Simulation summary

crystal, symmetry, functional, result
BiPd14Ca, P4/mmm, r2SCAN, avg. Bader vol. (Ca) 11.0 Å³; avg. Bader vol. (Pd) 16.1 Å³; avg. Bader vol. (Bi) 18.1 Å³
InPd2, C2/m, r2SCAN, avg. Bader vol. (Pd) 17.1 Å³; avg. Bader vol. (In) 15.3 Å³
RhGaNa2O4, P2/m, r2SCAN, avg. Bader vol. (Na) 7.5 Å³; avg. Bader vol. (Ga) 7.3 Å³; avg. Bader vol. (Rh) 12.2 Å³; avg. Bader vol. (O) 12.3 Å³
ZnScY3, Cmcm, r2SCAN, avg. Bader vol. (Y) 24.9 Å³; avg. Bader vol. (Sc) 26.1 Å³; avg. Bader vol. (Zn) 31.1 Å³
Nb2ZrC3, Immm, r2SCAN, avg. Bader vol. (Zr) 10.8 Å³; avg. Bader vol. (Nb) 11.2 Å³; avg. Bader vol. (C) 12.5 Å³
ZnMoTi2, P4/mmm, r2SCAN, avg. Bader vol. (Ti) 11.0 Å³; avg. Bader vol. (Mo) 21.8 Å³; avg. Bader vol. (Zn) 17.8 Å³
MoNb15O41, C2, r2SCAN, avg. Bader vol. (Nb) 9.3 Å³; avg. Bader vol. (Mo) 10.4 Å³; avg. Bader vol. (O) 15.2 Å³
ordered Fe2CoSn0.5Si0.5, P-4m2, r2SCAN, avg. Bader vol. (Fe) 11.2 Å³; avg. Bader vol. (Co) 11.8 Å³; avg. Bader vol. (Sn) 15.9 Å³; avg. Bader vol. (Si) 12.5 Å³
HoNaCs2Cl6, Fm-3m, r2SCAN+rVV10, avg. Bader vol. (Cs) 38.3 Å³; avg. Bader vol. (Na) 8.6 Å³; avg. Bader vol. (Ho) 14.2 Å³; avg. Bader vol. (Cl) 33.2 Å³
ZnSc3C4, Immm, r2SCAN, avg. Bader vol. (Sc) 9.8 Å³; avg. Bader vol. (Zn) 13.1 Å³; avg. Bader vol. (C) 12.7 Å³
HoZn2, Imma, r2SCAN, avg. Bader vol. (Ho) 17.4 Å³; avg. Bader vol. (Zn) 20.2 Å³
Zr7Mg5, Cm, r2SCAN, avg. Bader vol. (Mg) 12.5 Å³; avg. Bader vol. (Zr) 30.2 Å³
Na3MgIn3Br8, R-3m, r2SCAN+rVV10, avg. Bader vol. (Na) 9.5 Å³; avg. Bader vol. (Mg) 6.1 Å³; avg. Bader vol. (In) 31.5 Å³; avg. Bader vol. (Br) 39.9 Å³
Al5Pt2Y, Immm, r2SCAN, avg. Bader vol. (Y) 16.4 Å³; avg. Bader vol. (Pt) 37.5 Å³; avg. Bader vol. (Al) 10.2 Å³
CsC3N3Se3, C2/c, r2SCAN+rVV10, avg. Bader vol. (Cs) 36.9 Å³; avg. Bader vol. (C) 11.1 Å³; avg. Bader vol. (N) 21.5 Å³; avg. Bader vol. (Se) 30.4 Å³
ScTi2InN, P4/mmm, r2SCAN, avg. Bader vol. (Sc) 10.9 Å³; avg. Bader vol. (Ti) 12.3 Å³; avg. Bader vol. (In) 30.0 Å³; avg. Bader vol. (N) 13.0 Å³
ZnIr2Mg3Y3, P-62m, r2SCAN, avg. Bader vol. (Y) 16.4 Å³; avg. Bader vol. (Mg) 7.5 Å³; avg. Bader vol. (Ir) 38.9 Å³; avg. Bader vol. (Zn) 39.2 Å³
AlFeLa4, P-1, r2SCAN, avg. Bader vol. (La) 29.8 Å³; avg. Bader vol. (Fe) 23.7 Å³; avg. Bader vol. (Al) 37.3 Å³
NaCaPaO4, Imma, r2SCAN, avg. Bader vol. (Na) 10.4 Å³; avg. Bader vol. (Ca) 12.0 Å³; avg. Bader vol. (Pa) 16.6 Å³; avg. Bader vol. (O) 19.1 Å³
Bi2Sn2Ca, R-3m, r2SCAN+rVV10, avg. Bader vol. (Ca) 16.1 Å³; avg. Bader vol. (Sn) 28.6 Å³; avg. Bader vol. (Bi) 43.2 Å³
LaSr3Ba2Te6, C2/m, r2SCAN+rVV10, avg. Bader vol. (Ba) 28.6 Å³; avg. Bader vol. (Sr) 20.9 Å³; avg. Bader vol. (La) 25.8 Å³; avg. Bader vol. (Te) 52.0 Å³
Sm4N2S3, C2/m, r2SCAN, avg. Bader vol. (Sm) 18.2 Å³; avg. Bader vol. (N) 18.9 Å³; avg. Bader vol. (S) 31.6 Å³
FeCeGe3, I4mm, r2SCAN, avg. Bader vol. (Ce) 20.5 Å³; avg. Bader vol. (Fe) 13.8 Å³; avg. Bader vol. (Ge) 19.5 Å³
Al4Ni2ZrSc, Amm2, r2SCAN, avg. Bader vol. (Sc) 11.4 Å³; avg. Bader vol. (Zr) 15.4 Å³; avg. Bader vol. (Ni) 25.7 Å³; avg. Bader vol. (Al) 11.8 Å³